Cs<sub>2</sub>AgGeCl<sub>5</sub> (Cm) / r²SCAN / unit cell volume (36 atoms) 1147 Å³
Ta<sub>6</sub>PdBi (Cmcm) / PBEsol / unit cell volume (Z = 4) 615.0 Å³
Au (Fm-3m) / SCAN / unit cell volume (4 atoms) 69.65 Å³ / volume per atom 17.41 Å³
HfCuRhIn (F-43m) / r²SCAN / unit cell volume 264.0 Å³ / number of atoms in the cell 16